a learned potential, harmonic, at constant volume, on a structure that the potential relaxed and DFT didn't gives orthorhombic KFeO2 (No. 33) (element: K) a constant-volume heat capacity C_V at 298 K (MLIP, harmonic approximation) of 81.6 J/(mol K).

PET-OMAD-S (machine-learned potential) gives MoB2 (P63/mmc) a S(298.15 K) of 36.63 J/(mol K).

r2SCAN+rVV10, harmonic predicts that 1T-TiSeS has an upper edge divided by lower edge of the lowest-frequency gap in the r2SCAN phonon spectrum (set to 1 without a gap) of 1.11, a r2SCAN ZPE of 36.0 meV per atom and a vibrational entropy S_vib at 298 K (r2SCAN) of 91.5 J/(mol K).

PBEsol, harmonic predicts that hexagonal Lu2Rh3Ge (No. 194) has an edge ratio ν_high/ν_low of the lowest-frequency vibrational band gap calculated with PBEsol (1 if no gap opens) of 1, a ZPE (PBEsol) of 25.4 meV per atom and a phonon entropy at 298 K calculated with the PBEsol functional of 229.2 J/(mol K).

r2SCAN, harmonic predicts that monoclinic NaZnNi2O4 (No. 12) has an upper edge divided by lower edge of the lowest-frequency gap in the r2SCAN phonon spectrum (set to 1 without a gap) of 1, a r2SCAN ZPE of 60.8 meV per atom and a vibrational entropy S_vib at 298 K (r2SCAN) of 152.8 J/(mol K).

GGA-PBEsol predicts that gamma-CuTi-type TiAg has a lowest zone-center optical phonon frequency (negative if imaginary) of 97.87 cm^-1, a mean linear thermal expansivity at 300 K of 11.32 10⁻⁶/K, an overall Grueneisen parameter (T = 300 K) of 1.742, an isobaric heat capacity at 300 K of 48.44 J/(mol K) and a S(298.15 K) of 67.80 J/(mol K).

In experiments on MgAg (Pm-3m), the linear thermal expansion coefficient is 21 10⁻⁶/K (293 K) and the heat capacity is 48.8 J/(mol K) (290 to 373 K, mean over 17-100 C). GGA-PBE predicts that B2 MgAg (Pm-3m) has a mean linear thermal expansivity at 300 K of 22.46 10⁻⁶/K, an overall Grueneisen parameter (T = 300 K) of 2.011, an isobaric heat capacity at 300 K of 49.92 J/(mol K) and a S(298.15 K) of 78.48 J/(mol K).

PBEsol, harmonic predicts that tetragonal LaRuSi3 (No. 107) has an edge ratio ν_high/ν_low of the lowest-frequency vibrational band gap calculated with PBEsol (1 if no gap opens) of 1.24, a ZPE (PBEsol) of 41.3 meV per atom and a phonon entropy at 298 K calculated with the PBEsol functional of 137.0 J/(mol K).